## MgZrSe2 in P63/mmc
r²SCAN results
total magnetization per formula unit: 0.00 μB